Calculated properties

[r²SCAN] tetragonal La2Zn3Ga5 (space group #115): volume of the conventional unit cell = 195.9 Å³, number of atoms in the cell = 10
[HSE] orthorhombic TaAl (space group #63): cell volume (Z = 4) = 132.5 Å³, volume per atom = 16.56 Å³